Calculations on BaY₃Ru in Pmma with r²SCAN yield a unit cell volume (10 atoms) of 338.3 Å³.
Calculations on HgCd₃STe₃ in R3m with Stillinger-Weber (force field) yield a unit cell volume (hexagonal axes, 24 atoms) of 754.6 Å³.
Calculations on TiNb₂WP₄ in Pmm2 with r2SCAN+SOC yield a unit cell volume of 122.9 Å³ and a number of formula units Z of 1.
With r²SCAN, we obtain for Ca₂Pd₄InGe₃ in P4̄m2 a unit cell volume (10 atoms) of 194.8 Å³ and a volume per atom of 19.48 Å³.
Calculations on CsAg₅Te₃ in P4₂/mnm with r2SCAN+rVV10 yield a unit cell volume (36 atoms) of 971.6 Å³.
Calculations on CsMnVF₆ in P3̄1c with GGA-PBEsol yield a unit cell volume of 330.3 Å³ and a number of atoms in the cell of 18.
With GGA-PBEsol, we obtain for Cd₃HgS₄ in Pm3̄m a unit cell volume of 159.3 Å³, a number of formula units Z of 1 and a volume per atom of 19.92 Å³.
Calculations on ZrCrN2 in P4/mmm with GGA-PBEsol yield a unit cell volume of 42.12 Å³, a number of atoms in the cell of 4 and a volume per atom of 10.53 Å³.
Calculations on CdPbSeTe in P3m1 with vdW-DF3-opt1 yield a unit cell volume (Z = 2) of 264.8 Å³.
Calculations on CoAl₃ in Cmcm with LDA yield a unit cell volume of 210.2 Å³ and a number of formula units Z of 4.
With r2SCAN+rVV10, we obtain for BaMnBiF in P4/nmm a unit cell volume of 200.5 Å³ and a number of atoms in the cell of 8.
Calculations on La₂MgSnTe₆ in P2₁/c with r2SCAN+rVV10 yield a unit cell volume of 1246 Å³ and a number of formula units Z of 4.
Calculations on CoGeSi in P6₃/mmc with GGA-PBEsol yield a unit cell volume (6 atoms) of 84.89 Å³.
With r²SCAN, we obtain for MgRhIn4 in Pmma a unit cell volume (Z = 2) of 265.1 Å³ and a volume per atom of 22.09 Å³.
Calculations on elpasolite cesium sodium yttrium fluoride in Fm3̄m with PET-MAD-S 1.6+D3(BJ) (machine-learned potential) yield a unit cell volume (Z = 4) of 722.5 Å³.
With r²SCAN, we obtain for ZnAl₂SiO₆ in Cmce a unit cell volume of 756.0 Å³, a number of formula units Z of 8 and a volume per atom of 9.450 Å³.
With vdW-DF-cx, we obtain for Sc₂RhNi in P4/mmm a unit cell volume of 63.21 Å³ and a number of atoms in the cell of 4.
Calculations on Rh₂Pd₃Bi₄ in P2₁/m with r2SCAN+rVV10 yield a unit cell volume (Z = 2) of 369.4 Å³.
Calculations on PuIn3 in Pm-3m with GGA-PBEsol (remark: not the ground state) yield a unit cell volume of 95.54 Å³ and a number of formula units Z of 1.
With mBEEF, we obtain for CrRh₃ in Pm3̄m (remark: doubtful) a unit cell volume of 53.27 Å³, a number of atoms in the cell of 4 and a volume per atom of 13.32 Å³.
Calculations on CuSe3Br in Pmna with GGA-PBE yield a unit cell volume of 560.2 Å³, a number of atoms in the cell of 20 and a volume per atom of 28.01 Å³.
With LDA, we obtain for zinc germanium dinitride in P6̄m2 (remark: doubtful: it relaxed to a cell whose proportions differ from the given one's by over 8%) a unit cell volume of 47.01 Å³ and a number of formula units Z of 1.
Calculations on Co₂AlSi in Fm3̄m with r²SCAN yield a unit cell volume of 172.8 Å³ and a number of formula units Z of 4.
Calculations on Sr₂Mn₄PbSi₃ in Amm2 with PET-OMat-S (machine-learned potential) yield a unit cell volume of 389.9 Å³ and a number of formula units Z of 2.